Calculated properties

a-Mo₇N₃ | DFT (r2SCAN) (remark: a learned potential made the glass; some cells are partly ordered) | Kubo-Greenwood resistivity at 300 K: 174 μΩ cm